Computed values

compound & symmetry & case & functional & result \\
\hline
YIn$_4$ & Imma, orthorhombic & - & DFT-r2SCAN & nearest-neighbour In–In distance 2.92 Å; Y–In nearest-neighbor distance 3.27 Å \\
MgCdSe$_2$ & Amm2, orthorhombic & -0.5% equibiaxial strain in (100) & DFT-r2SCAN & V/N 28.6 A^3/atom \\